r2SCAN meta-GGA predicts that MgGaSn [I4mm, tetragonal] has a nearest neighbours (Mg–Ga) of 2.94 Å and a nearest neighbours (Ga–Sn) of 3.09 Å.